Calculated properties

With DFT (r2SCAN), we obtain for perovskite SrIrO3 in Pnma (at 300 K) a phonon frequency at 50% of cumulative κ_lat (grain size 100 nm) of 72 cm-1 and a phonon frequency at 90% of cumulative κ_lat (grain size 100 nm) of 216 cm-1.

With DFT (r2SCAN), we obtain for YMoN3 in Cmcm (T = 300 K) a phonon frequency at 50% of cumulative κ_lat (grain size 100 nm) of 117 cm-1 and a phonon frequency at 90% of cumulative κ_lat (grain size 100 nm) of 332 cm-1.

With DFT (r2SCAN), we obtain for TaMnCoGa in F-43m (T = 600 K) a phonon frequency at 50% of cumulative κ_lat (grain size 100 nm) of 107 cm-1 and a phonon frequency at 90% of cumulative κ_lat (grain size 100 nm) of 210 cm-1.

Calculations on normal spinel MgGa2O4 (T = 600 K) with DFT (r2SCAN) yield a phonon frequency at 50% of cumulative κ_lat (grain size 100 nm) of 97 cm-1 and a phonon frequency at 90% of cumulative κ_lat (grain size 100 nm) of 283 cm-1.

Calculations on CaCrB3O7 in Cmme (T = 300 K) with r2SCAN+U yield a phonon frequency at 50% of cumulative κ_lat (grain size 100 nm) of 182 cm-1 and a phonon frequency at 90% of cumulative κ_lat (grain size 100 nm) of 520 cm-1.

Calculations on BaAl(BO3)F2 in P-62c (T = 600 K) with DFT (r2SCAN) yield a phonon frequency at 50% of cumulative κ_lat (grain size 100 nm) of 78 cm-1 and a phonon frequency at 90% of cumulative κ_lat (grain size 100 nm) of 464 cm-1.

Calculations on Na2SnF6 in P42/mnm (T = 300 K) with DFT (r2SCAN) yield a phonon frequency at 50% of cumulative κ_lat (grain size 100 nm) of 52 cm-1 and a phonon frequency at 90% of cumulative κ_lat (grain size 100 nm) of 207 cm-1.

With r2SCAN+U, we obtain for mawbyite (PbFe2(AsO4)2(OH)2) (T = 300 K) a phonon frequency at 50% of cumulative κ_lat (grain size 100 nm) of 84 cm-1.